Simulation summary

tetragonal Ba₂AuInO₄ (P4/mmm, tetragonal); HSE06; theoretical minimum direct band gap 3.21 eV; theoretical fundamental gap including spin–orbit effects 2.74 eV; theoretical minimum direct band gap with spin-orbit coupling 3.11 eV
cubic Fr₂KAgF₆ (Fm-3m, cubic); HSE06; theoretical minimum direct band gap 3.08 eV; theoretical fundamental gap including spin–orbit effects 3.06 eV
orthorhombic AlPO₄ (Imma, orthorhombic); r²SCAN; theoretical minimum direct band gap 6.07 eV
orthorhombic Ca₃BiP (Pnma, orthorhombic); HSE06; theoretical minimum direct band gap 1.45 eV; theoretical fundamental gap including spin–orbit effects 1.11 eV; theoretical minimum direct band gap with spin-orbit coupling 1.11 eV
Fr2MnSe2 (Ibam); HSE06; theoretical minimum direct band gap 2.85 eV; theoretical fundamental gap including spin–orbit effects 2.62 eV
Rb2CuVS4 (Fddd), on the r2SCAN+rVV10 structure; DD-RSH-CAM with spin-orbit coupling; theoretical minimum direct band gap 3.75 eV
monoclinic SrCu(SeO₃)₂ (C2/c, monoclinic); HSE06; theoretical minimum direct band gap 4.05 eV
Pu2OBr3 (C2/m); r2SCAN+rVV10; theoretical minimum direct band gap 0.34 eV; theoretical fundamental gap including spin–orbit effects 0.24 eV